r²SCAN+rVV10 run on C13H8Cl2O (C2/c) finished: electrons per atom (filled shells, C 2p) = 2.8, band centre from the valence band top (filled shells, C 2p) = -4.49 eV, electrons per atom (filled shells, H 1s) = 0.7, band centre from the valence band top (filled shells, H 1s) = -5.50 eV, electrons per atom (filled shells, O 2p) = 4.6, band centre from the valence band top (filled shells, O 2p) = -2.84 eV